Simulation summary

We ran r2SCAN+rVV10 on Ga–Sn–Zn–O glass (17.2 at.% Ga, 16.5 at.% Sn, 3.7 at.% Zn and 62.5 at.% O) (remark: a learned potential made the glass) and found that its density is 6.07 g/cm3.
We ran r2SCAN+rVV10 on C8H16CuN2O5 (space group Pmmn) (remark: has imaginary modes) and found that its lowest phonon frequency ω_min (imaginary shown as negative) is -118 cm-1, its high-frequency edge of the phonon DOS is 3413 cm-1 and its highest longitudinal-optic mode frequency at the Brillouin zone centre is 3413 cm-1.
We ran r2SCAN+U on β-Cu₂P₂O₇ and found that its 3d-projected electron count per Cu site in the occupied bands is 9.2, its VBM-referenced center of mass of the occupied Cu 3d partial DOS is -3.05 eV, its 3p-projected electron count per P site in the occupied bands is 1.1, its VBM-referenced center of mass of the occupied P 3p partial DOS is -5.77 eV, its 2p-projected electron count per O site in the occupied bands is 5.1 and its VBM-referenced center of mass of the occupied O 2p partial DOS is -3.27 eV.
We ran Boltzmann equation in r2SCAN+U on Na₂PbNiO₄ (space group No. 91) (temperature: 300) and found that its mean relative phonon linewidth at room temperature (r2SCAN+U) is 2.3 % and its relative contribution of phonon coherences to the lattice thermal conductivity at room temperature (BTE, r2SCAN+U) is 8.18 %.
When CaRhIr₂B₂ (space group No. 65) is calculated with r²SCAN, the ⟨q_Bader⟩(Ca) is 1.39 e, the ⟨q_Bader⟩(Rh) is -0.32 e, the ⟨q_Bader⟩(Ir) is -0.57 e and the ⟨q_Bader⟩(B) is 0.04 e.
When Sr₃PbBr₈ (space group No. 21) is calculated with r2SCAN+rVV10, the electron effective mass along c is 0.66 m_0, the conduction-band effective mass along a is 1.5 m_0 and the effective mass of electrons along the crystallographic b axis is 13 m_0.
We ran r²SCAN on FeRh₄Pt₅ (space group No. 47) and found that its average QTAIM atomic volume of Fe is 10.0 Å3, its average QTAIM atomic volume of Rh is 13.6 Å3 and its average QTAIM atomic volume of Pt is 16.0 Å3.
When TiCoCuGa (space group No. 216) is calculated with r²SCAN, the plasma energy is 2.00 eV, the Fermi-surface rms average of vF is 2.36 ×10⁵ m/s and the resistivity–mean free path product (ρλ) is 31.7 ×10⁻¹⁶ Ω m².
When Pt₅SnP (space group No. 123) is calculated with r²SCAN, the shortest Pt–P bond length is 2.44 Å and the shortest Pt–Sn bond length is 2.80 Å.
We ran r2SCAN+U on NaLiFeCl₄ (space group No. 74) and found that its hull distance is 44 meV atom⁻¹ and its density is 2.44 g/cm3.
We ran GW (G0W0@r2SCAN) on SrTi₂O₅ (space group No. 5) and found that its calculated smallest direct band-gap energy Eg,dir is 4.63 eV, its quasi-particle pole strength at the valence band top is 0.74, its QP weight at the CBM is 0.76, its calculated band-gap energy (incl. SOC) is 3.97 eV and its calculated minimum vertical band gap in the presence of SOC is 4.63 eV.
We ran r²SCAN on Er₃NiGaS₇ (space group No. 173) and found that its net non-4f magnetic moment is 0.00 μB per formula unit.